## monoclinic Cu2MgSiSe2S2 (C2)
r2SCAN meta-GGA results
C44: 39.4 GPa
C55: 26.0 GPa
C66: 40.1 GPa
C15: -12.8 GPa
C25: -1.5 GPa
C35: 7.4 GPa

## orthorhombic PdPt2Cu (Imma)
r2SCAN meta-GGA results
C11: 362 GPa
C12: 183 GPa
C13: 139 GPa
C22: 293 GPa
C23: 195 GPa
C33: 336 GPa

## C16H24AgKN4O12 (I4/m)
r2SCAN+rVV10 results
C11: 37.8 GPa
C12: 9.0 GPa
C13: 10.5 GPa
C33: 49.5 GPa
C44: 2.1 GPa
C66: 12.0 GPa

## monoclinic In3Te2Se2 (C2/m)
r2SCAN+rVV10 results
C44: 19.8 GPa
C55: 29.7 GPa
C66: 20.7 GPa
C15: -3.2 GPa
C25: -2.6 GPa
C35: 8.0 GPa